Simulation summary

When SrGa2Se4 (space group Cccm) is calculated with r2SCAN+rVV10, the s11(0 K) is 11.3 1/TPa, the s22(0 K) is 19.2 1/TPa, the s33(0 K) is 18.5 1/TPa, the s12(0 K) is -2.93 1/TPa, the s13(0 K) is -2.53 1/TPa and the s23(0 K) is -4.54 1/TPa. When orthorhombic Ba2SiO4 (space group Pnma) is calculated with r2SCAN, the s11(0 K) is 8.00 1/TPa, the s22(0 K) is 10.3 1/TPa, the s33(0 K) is 10.9 1/TPa, the s12(0 K) is -2.55 1/TPa, the s13(0 K) is -2.61 1/TPa and the s23(0 K) is -2.93 1/TPa. When Gd3GaO6 (space group Cmc21) is calculated with r2SCAN, the s11(0 K) is 5.00 1/TPa, the s22(0 K) is 5.28 1/TPa, the s33(0 K) is 4.34 1/TPa, the s12(0 K) is -1.24 1/TPa, the s13(0 K) is -1.22 1/TPa and the s23(0 K) is -1.30 1/TPa.